With DFT-r2SCAN, we obtain for NiPd2Zn (P4/mmm, tetragonal) a cell volume per atom of 13 Å3/atom.